DFT results

Compound, Space group, Functional, Result
SnHgLi2, F-43m, PET-MAD-S 1.6 (machine-learned potential), unit-cell volume 311.3 Å³; number of formula units Z 4; volume per atom 19.45 Å³
WGe2SiO8, Immm, LDA, volume of the conventional unit cell 228.2 Å³; number of formula units Z 2; volume per atom 9.510 Å³
NaLiSbAsO6, R3, r²SCAN+rVV10, "unit cell volume (hexagonal axes, Z = 3) 340.5 Å³; volume per atom 11.35 Å³"
Li2ThTe3, Fddd, r²SCAN, unit-cell volume (Z = 16) 2882 Å³
BaY2Pd3, Cmcm, r²SCAN, unit cell volume 595.2 Å³; number of formula units Z 4
PtPdNa4H4, Cmmm, r²SCAN, cell volume (20 atoms) 282.4 Å³
Ru4Ti5, P-3m1, r²SCAN, volume of the conventional unit cell (Z = 1) 132.2 Å³
Zn2TeSe, I-42d, r²SCAN+rVV10, unit cell volume 402.2 Å³; number of formula units Z 4; volume per atom 25.14 Å³
Er2BaSe4, Pnma, r²SCAN+rVV10, cell volume 783.7 Å³; number of formula units Z 4
In2PI, P3m1, PBE+D3(BJ), volume of the conventional unit cell 344.1 Å³; number of formula units Z 3; volume per atom 28.67 Å³
MgGaSi, Pnma, r²SCAN, volume of the unit cell (12 atoms) 214.6 Å³; volume per atom 17.88 Å³
Mo2Ta5, I4/mmm, r²SCAN, cell volume (14 atoms) 241.3 Å³
Ti2VSn2C2, P-3m1, r²SCAN, unit cell volume 102.5 Å³; number of atoms in the cell 7; volume per atom 14.64 Å³
La3GeTe2, Immm, r²SCAN+D4, volume of the unit cell 396.5 Å³; number of formula units Z 2
BiAsSe2S, R3m, rev-vdW-DF2, "unit cell volume (hexagonal axes, Z = 3) 374.7 Å³; volume per atom 24.98 Å³"
U3V2O23Se3, C2, r²SCAN+D4, cell volume V (Z = 4) 1916 Å³